At the r2SCAN level, Mn$_{3}$Rh$_{4}$Al (space group #47) shows an energy above the ground-state hull of 0.0 meV/atom, an atomisation energy per atom of 5.02 eV per atom, a total DOS at the Fermi energy of 0.47 per eV per atom, a Sommerfeld parameter γ from the bare DOS at E$_{F}$ of 8.80 mJ/(mol K²) and a density ρ of 9.09 g/cm^3.
At the r2SCAN level, Zr$_{6}$AlO (space group #148) shows an energy above the ground-state hull of 89 meV/atom, an atomisation energy per atom of 5.90 eV per atom, a total DOS at the Fermi energy of 0.87 per eV per atom, a Sommerfeld parameter γ from the bare DOS at E$_{F}$ of 16.40 mJ/(mol K²) and a density ρ of 6.18 g/cm^3.
At the r2SCAN level, Na$_{2}$SnO$_{3}$ (sodium metastannate) (space group #15) shows a S$_{vib}$(50 K) of 5.4 J/(mol K), a S$_{vib}$(100 K) of 25.8 J/(mol K), a S$_{vib}$(200 K) of 76.2 J/(mol K), a S$_{vib}$(298 K) of 120.0 J/(mol K), a S$_{vib}$(600 K) of 212.4 J/(mol K) and a S$_{vib}$(1000 K) of 286.2 J/(mol K).
According to r2SCAN, HfZr2Ru5Si2 (space group P4/mbm) has an energy above the ground-state hull of 0.0 meV/atom, an atomisation energy per atom of 6.68 eV per atom, a total DOS at the Fermi energy of 0.19 per eV per atom, a Sommerfeld parameter γ from the bare DOS at E$_{F}$ of 4.5 mJ/(mol K²), a density ρ of 9.76 g/cm^3 and a formation enthalpy with spin-orbit coupling of -0.827 eV per atom.
According to PBEsol+DMFT, Ta$_{3}$Rh (space group #223) has a Sommerfeld coefficient γ of 4.444 mJ/(mol K²).
According to PBEsol+DMFT, a (001) surface slab of FeAs (iron arsenide) (approximately 9 Å thick, with Sb on the outermost As sites) has a Sommerfeld coefficient γ of 33.68 mJ/(mol K²).
According to r2SCAN, VCo2Ni8 (space group C2/m) has an energy above the ground-state hull of 38 meV/atom, an atomisation energy per atom of 4.72 eV per atom, a total DOS at the Fermi energy of 0.88 per eV per atom, a Sommerfeld parameter γ from the bare DOS at E$_{F}$ of 22.9 mJ/(mol K²) and a density ρ of 9.01 g/cm^3.
At the PBEsol+DMFT level, CaMnRhP$_{2}$ (space group #119) (uniaxial strain ε = -1% along [100]) shows a Sommerfeld coefficient γ of 6.200 mJ/(mol K²).